Calculated properties

crystal	space group	system	method	remark	surface formation energy [J m-2]
Ge2La3 (11-26)	R-3, rhombohedral	-	DFT (r2SCAN)	-	0.90
Au3Ca2Ga2 (111)	Cmcm, orthorhombic	-	DFT (r2SCAN)	-	0.90
PbAs2Te4	C2/m	(11-1) surface	r2SCAN+rVV10	perhaps lowered by a distortion	0.32
hexagonal Ga2S3	P61	(10-10) surface, ending in Ga over Ga3S6	DFT (r2SCAN)	-	0.50
C6H8KN5O2 (10-1)	C2/c, monoclinic	outermost layer half a layer of K, subsurface 2 H	r2SCAN+rVV10	-	0.22
AlKSb4 (101)	Pnma, orthorhombic	-	r2SCAN+rVV10	perhaps lowered by a distortion	0.56
Lu2Se (20-21)	P63/mmc, hexagonal	-	DFT (r2SCAN)	-	0.97
Mg26AlSbSe26	F-43m	(331) surface	DFT (r2SCAN)	may be polar	0.66
Ruddlesden–Popper Co3La4O10 (10-1)	P21/c, monoclinic	outermost layer half a layer of Co, subsurface O	DFT (r2SCAN)	-	1.44
ordered Ta0.5Nb0.5N (10-10)	P-62m, hexagonal	t_film = 5.9 Å	DFT (r2SCAN)	-	3.25
Cu3Ni9Ta4 (010)	Pmm2, orthorhombic	NSP calculation	DFT (r2SCAN)	-	2.69
La6Pt2N	P21/c	(011) surface	DFT (r2SCAN)	-	0.86
Ge4La3Pd4 (114)	Immm, orthorhombic	outermost layer Ge, subsurface Ge and LaPd	DFT (r2SCAN)	-	1.01
alpha-CTa2 (0001)	-	-	DFT (r2SCAN)	-	3.13
Au5FePd6 (010)	Cmmm, orthorhombic	t_film = 6.0 Å	DFT (PBEsol)	-	1.53
Al2CaO4 (010)	P21/m, monoclinic	t_film = 3.8 Å	DFT-LDA	doubtful: it includes the strain energy of another functional's geometry	1.33
SnBi2Se	R-3m	(0001) surface	r2SCAN+rVV10	-	0.41
BiSn4 (01-15)	R-3m, rhombohedral	-	DFT (r2SCAN)	-	0.32
BCNa (0001)	P63/mmc, hexagonal	-	DFT (r2SCAN)	may be polar	1.77
Ag2BaSn2 (100)	I4/mmm, tetragonal	t_film = 9.6 Å	MS-B86bl	doubtful: it includes the strain energy of another functional's geometry	0.67
Li2Al2Se3S	C2	(001) surface	DFT (r2SCAN)	-	0.58
Rh3Ru (0001)	P63/mmc, hexagonal	t_film = 6.5 Å	rev-vdW-DF2	doubtful: it includes the strain energy of another functional's geometry	2.60
MgNi2Zr (110)	Fm-3m, cubic	t_film = 4.4 Å	SevenNet-0 (machine-learned potential)	-	1.20
CrCu8	I4/mmm	(001) surface, 3.6 Å film	hybrid DFT (HSE06)	doubtful: it includes the strain energy of another functional's geometry	1.37
Mg6Cu16Si7-type Ge7Ni16Ta6 (331)	-	NSP calculation	DFT (r2SCAN)	-	2.20
Bi3S6Sb (10-1)	P21/m, monoclinic	outermost layer S, subsurface Bi	r2SCAN+rVV10	-	0.34
FeGa2Mn (221)	P4/mmm, tetragonal	-	DFT (r2SCAN)	-	1.49
GeRb2S3 (11-1)	C2/m, monoclinic	-	DFT (r2SCAN)	-	0.16
Hg8Te12TiZn3 (01-1)	P1, triclinic	-	r2SCAN+rVV10	-	0.37
Ag2BaS4Sn (011)	I222, orthorhombic	outermost layer half a layer of Ba, subsurface S	DFT (r2SCAN)	-	0.41
Zr3C2Bi3	C2/m	(001) surface	DFT (r2SCAN)	perhaps lowered by a distortion	0.15
DyVO4	I41/amd	(110) surface, 5.0 Å film	DFT (r2SCAN)	-	0.81